DFT results

Formula; Space group; Method; Remark; Result
hexagonal VB2; -; DFT-PBEsol; -; "cell volume 23.03 Å³; number of formula units Z 1"
MgBeS2; Pna21; DFT-r2SCAN; -; volume of the conventional unit cell (16 atoms) 291.0 Å³
molybdomenite (PbSeO3); -; rev-vdW-DF2; -; "conventional cell volume 159.5 Å³; number of formula units Z 2; volume per atom 15.95 Å³"
C54 NbSi2; No. 70; HISS; -; "unit cell volume 345.3 Å³; number of formula units Z 8"
MgCl2; No. 122; N12; doubtful: it relaxed to a cell whose proportions differ from the given one's by over 8%; "volume of the unit cell (12 atoms) 441.2 Å³; volume per atom 36.76 Å³"
KNa2TlBr4; No. 74; r²SCAN+rVV10; -; "unit cell volume (Z = 4) 999.7 Å³; volume per atom 31.24 Å³"
TiNbV2N4; No. 156; PET-OMat-S (machine-learned potential); -; volume of the unit cell (Z = 1) 89.65 Å³
CaRh2Si2; No. 139; DFT-r2SCAN; -; cell volume (10 atoms) 166.0 Å³
Si2CGe; No. 8; PET-MAD-S 1.6 (machine-learned potential); -; "unit-cell volume 127.8 Å³; number of atoms in the cell 8; volume per atom 15.98 Å³"
BaAcAgO3; Imm2; DFT-r2SCAN; -; conventional cell volume (12 atoms) 217.7 Å³
Zn2SnSiN4; Pc; DFT-r2SCAN; -; "volume of the unit cell 188.5 Å³; number of formula units Z 2; volume per atom 11.78 Å³"
Lu3Hf3TaO13; No. 146; r²SCANh; -; "unit cell volume (hexagonal axes) 696.6 Å³; number of atoms in the cell 60"
PdNiSn4; No. 123; HSEsol; -; "unit cell volume 124.2 Å³; number of formula units Z 1"
FeSb3; No. 204; DFT-r2SCAN; -; "volume of the conventional unit cell 778.6 Å³; number of atoms in the cell 32"
Cd2SeTe; I-42d; PET-MAD-S 1.6 (machine-learned potential); -; volume of the conventional unit cell (16 atoms) 511.3 Å³
SrPdSn3; No. 42; DFT-PBEsol; -; cell volume V (Z = 4) 514.3 Å³
Rh3Zn2In; No. 123; MS0; doubtful: the cell isn't fully relaxed; "volume of the unit cell (6 atoms) 85.17 Å³; volume per atom 14.20 Å³"
Mg2CdSb6; No. 98; r²SCAN+rVV10; -; "volume of the unit cell 1112 Å³; number of formula units Z 4"
NbMoO4; No. 12; DFT-r2SCAN; -; volume of the unit cell (24 atoms) 274.0 Å³
BeCu2I4; No. 121; DFT-HSE06; -; cell volume V (Z = 2) 427.6 Å³
SrCdGeS4; No. 40; DFT-r2SCAN; -; "volume of the unit cell 695.0 Å³; number of formula units Z 4"
Lu6Cr3Th11O40; No. 111; DFT-r2SCAN; -; "conventional cell volume 829.2 Å³; number of atoms in the cell 60; volume per atom 13.82 Å³"
BeHg3TeS3; R3m; DFT-HSE06; -; "unit cell volume (hexagonal axes) 592.5 Å³; number of formula units Z 3"
Sm2LuMnO6; No. 14; r²SCAN+U; -; unit-cell volume (Z = 2) 260.4 Å³